DFT results

strontium thiogallate (space group Cccm) was studied in r2SCAN, where its m_e* equals 0.49 m₀.

Within r2SCAN, AgCu3O2 (space group R-3m) is found to have a m_e* of 1.30 m₀.

Within r²SCAN+U, KZnCrF6 (space group P-31c) is found to have a m_e* of 23.00 m₀.

Within r²SCAN+rVV10, C4H4O2 (space group P-1) is found to have a m_e* of 5.10 m₀.

Within rev-vdW-DF2, ZrTeHI (space group R3m) is found to have a m_e* of 0.76 m₀.

Within HSE06, SrPbO3 (space group I4/mcm) is found to have a m_e* of 0.24 m₀.

Within r²SCAN+U, UMoO4 (space group Cmmm) is found to have a m_e* of 3.50 m₀.

titanium disulfide (space group P63mc) was studied in SCAN (remark: doubtful: the gap is so narrow that the bands may be inverted), where its m_e* equals 0.81 m₀. Experimentally, TiS2 (C6 (CdI2 type), P-3m1) has an electron mass of 1.5 m_e (9e+20 carriers per cm³, 298 K, n-type, slightly Ti-rich).

K2SeBr4 (space group I4/mmm) was studied in r²SCAN+rVV10, where its m_e* equals 0.62 m₀.

Within r2SCAN, Au3SbS3 (space group R3c) is found to have a m_e* of 0.42 m₀.

Within r2SCAN, YNiF5 (space group C2/c) (remark: not the ground state; doubtful) is found to have a m_e* of 3.64 m₀.

C8H18N2Te4 (space group C2/m) (at 0.5 GPa) was studied in LDA, where its m_e* equals 1.43 m₀.

Within r2SCAN, Sr2ErRuO6 double perovskite is found to have a m_e* of 0.98 m₀.

Within HSE06, Cu2CdSiSeTe3 (space group Cm) is found to have a m_e* of 0.12 m₀.

Within r²SCAN+rVV10, C14H7N3O6 (space group P2/c) is found to have a m_e* of 3.10 m₀.

Within optB86b-vdW, In4GaP5 (space group I-4) is found to have a m_e* of 0.05 m₀.

Within r2SCAN, strontium tantalum oxynitride (space group Pmn21) is found to have a m_e* of 0.56 m₀.

Within MS1, RaCaPd2O6 (space group P3m1) is found to have a m_e* of 2.54 m₀.

Within r²SCAN+rVV10, CsAgMgTe2 (space group I-4m2) is found to have a m_e* of 0.21 m₀.

Within r2SCAN, Dy2Mo3O10(SeO3)2·H2O (space group P21/m) is found to have a m_e* of 2.00 m₀.

Within r²SCAN+rVV10, Sm2(Se2O5)2(SeO3) (space group P21/c) is found to have a m_e* of 4.70 m₀.

LuAc2SbO7 (space group Imma) was studied in r2SCAN, where its m_e* equals 0.43 m₀.

CaAg2(CO3)2 (space group P-3) was studied in r²SCAN+rVV10, where its m_e* equals 0.65 m₀.

Within PBEsol, CsTaBr6 (space group R-3) is found to have a m_e* of 0.90 m₀.

Ga6AsP5 (space group C222) was studied in PBEsol (remark: doubtful), where its m_e* equals 0.39 m₀.

Mg2Cd3Se3Te2 (space group R3m) was studied in LDA (remark: doubtful: the gap is so narrow that the bands may be inverted), where its m_e* equals 0.07 m₀.

BaHf(PO4)2 (space group P-3) was studied in r2SCAN, where its m_e* equals 1.90 m₀.

Within LDA, a sheet of ZrS2 (space group R-3m) (2 layers) is found to have a m_e* of 0.41 m₀.

Within r2SCAN, CsK2ScF6 (space group P21/c) is found to have a m_e* of 0.61 m₀.

Within r²SCAN+rVV10, RbCaVS4 (space group P21/m) is found to have a m_e* of 1.80 m₀.

Within HSE06, SrGe5Te6 (space group C2/m) is found to have a m_e* of 0.13 m₀.

BiSF (space group P63mc) was studied in HSE06+D3(BJ), where its m_e* equals 0.53 m₀.